crystal, space group, system, functional, remark, result
tetragonal scheelite bismuth orthovanadate, "I41/a, No. 88", -, WC, doubtful: it includes the strain energy of another functional's geometry, enthalpy of formation -2.01 eV per atom
YBiS3, P21/m, electrons, r²SCAN with spin–orbit coupling, -, absolute Seebeck coefficient S(T = 900 K) at doping level N = 1e+18 cm⁻³ -708 uV/K; absolute Seebeck coefficient S(T = 900 K) at doping level N = 1e+19 cm⁻³ -510 uV/K; absolute Seebeck coefficient S(T = 900 K) at doping level N = 1e+20 cm⁻³ -312 uV/K; absolute Seebeck coefficient S(T = 900 K) at doping level N = 1e+21 cm⁻³ -119 uV/K
FHgN, "P21/c, No. 14", -, r²SCAN+rVV10, -, electron band mass 0.74 mₑ
AgInTi4, "Cmmm, No. 65", -, r2SCAN meta-GGA, -, Vzz at the Ag nucleus -11.1 ×10²¹ V/m²; asymmetry parameter η of the Ag EFG tensor 0.02; Vzz at the In nucleus -13.7 ×10²¹ V/m²; asymmetry parameter η of the In EFG tensor 0.03; In quadrupolar coupling constant CQ (absolute value) 255 MHz; In NQR frequency ν_NQR (highest line) 42.5 MHz
Co2Fe, "I4/mmm, No. 139", -, r2SCAN meta-GGA, -, real part of the dielectric constant at a wavelength of 633 nm -6.3; dielectric loss factor ε″ at 633 nm wavelength 25
AlIrMnNi, "F-43m, No. 216", -, r2SCAN meta-GGA, -, interband ε2 at 0.5 eV 41; interband ε2 at 0.75 eV 30; interband ε2 at 1 eV 16; interband ε2 at 1.25 eV 15; interband ε2 at 1.5 eV 20; interband ε2 at 2 eV 20
Cd3MnS3Se, "Amm2, No. 38", -, MACE-MPA-0+D3(BJ) (machine-learned potential), -, enthalpy of formation -0.64 eV per atom
amorphous Y0.7Ti0.3O1.41N0.16 on GaN, -, -, r²SCAN with hybrid band edges, a learned potential made the glass, VBM of the semiconductor relative to the insulator 0.544 eV